Simulation summary

La2FeInO6 [P21/c] by r2SCAN+U => m<sub>e</sub>* at 4° from the ab-plane normal 23 mₑ, electron effective mass along the b axis 26 mₑ, m<sub>e</sub>* at 4° from a 28 mₑ
KCrVCl6 [P-31c] by r2SCAN+U+rVV10 => electron effective mass in the ab plane 24 mₑ, effective electron mass in the c direction 41 mₑ
F6 Ge2 Sr1 [C2/c, #15] by r2SCAN => electron effective mass along the b axis 0.80 mₑ, m<sub>e</sub>* at 17° from a 1.2 mₑ, m<sub>e</sub>* at 17° from the ab-plane normal 2.1 mₑ
Li3 Np1 Se4 [P2/c, #13] by r2SCAN => effective electron mass in the c direction 1.4 mₑ, electron effective mass along the b axis 3.7 mₑ, electron effective mass m* parallel to the reciprocal axis a* 28 mₑ